Computed values

PBEsol gives CaLaRhCo [Amm2] a conventional cell volume (Z = 2) of 181.1 Å³ and a volume per atom of 22.64 Å³. HSE06 gives Cs2V2Br5Cl [Amm2] (remark: not the ground state) a conventional cell volume of 663.1 Å³ and a number of formula units Z of 2. r2SCAN+rVV10 predicts that Cs₈K₈AgPb₁₅Cl₄₈ [P1] has a conventional cell volume (Z = 1) of 2603 Å³. r2SCAN gives K₁₆Na₁₆HfO₃(TeO₃)₁₅ [P3] a conventional cell volume (Z = 1) of 1693 Å³. CHGNet 0.3.0 (machine-learned potential) gives Y3NiLiCuAl3 [P-62c] a conventional cell volume of 352.9 Å³, a number of formula units Z of 2 and a volume per atom of 19.61 Å³. PBEsol gives La₄Se₃S [Pm3̄m] a conventional cell volume of 212.7 Å³, a number of formula units Z of 1 and a volume per atom of 26.59 Å³. PBEsol predicts that tetragonal perovskite KNbO₃ has a conventional cell volume (Z = 1) of 64.01 Å³. r2SCAN+U predicts that CaNiIn2O5 [Cmcm] has a conventional cell volume (36 atoms) of 467.3 Å³. r2SCAN predicts that AgIn2PS2 [I-4m2] has a conventional cell volume of 300.0 Å³, a number of atoms in the cell of 12 and a volume per atom of 25.00 Å³. r2SCAN predicts that Sr₂Pd₅AuGa₂ [P4mm] has a conventional cell volume (Z = 1) of 200.6 Å³ and a volume per atom of 20.06 Å³. PBE predicts that Sn₄Te₃Se [Pm3̄m] has a conventional cell volume of 253.3 Å³ and a number of formula units Z of 1. r2SCAN predicts that TaTiPd₂Si₄ [Pm] has a conventional cell volume of 120.8 Å³ and a number of formula units Z of 1. HSE06 predicts that AgInSeS [I212121] has a conventional cell volume (16 atoms) of 422.8 Å³. r2SCAN+rVV10 gives HgSnAs2 [I-42d] a conventional cell volume (Z = 4) of 451.4 Å³ and a volume per atom of 28.21 Å³. PBEsol predicts that Pb₃SO₄I₂ [Amm2] has a conventional cell volume (20 atoms) of 419.7 Å³ and a volume per atom of 20.98 Å³. PET-OMat-S (machine-learned potential) gives Ba₆FeCoC₈ [P1̄] a conventional cell volume of 344.7 Å³ and a number of formula units Z of 1. r2SCAN predicts that I-Cu₂WSe₄ has a conventional cell volume (14 atoms) of 347.2 Å³. rev-vdW-DF2 gives La₃Ni [Pnma] a conventional cell volume (Z = 4) of 467.2 Å³. PET-OMat-S (machine-learned potential) predicts that ZrMoCSi [R3m] has a conventional cell volume (hexagonal axes) of 175.2 Å³ and a number of formula units Z of 3. r2SCAN+rVV10 gives AuVP2Se6 [P1] a conventional cell volume (10 atoms) of 234.7 Å³. PBEsol predicts that MgScAl₆ [P4/mmm] has a conventional cell volume (Z = 1) of 137.7 Å³ and a volume per atom of 17.21 Å³. r2SCAN+rVV10 predicts that TlFeTe₂ [I4̄2d] has a conventional cell volume of 515.4 Å³ and a number of atoms in the cell of 16. PBEsol gives HfWNb₂N₄ [P6̄m2] a conventional cell volume of 84.23 Å³ and a number of atoms in the cell of 8. PBE predicts that LaIrPtAl₂ [I4mm] has a conventional cell volume (10 atoms) of 195.9 Å³ and a volume per atom of 19.59 Å³.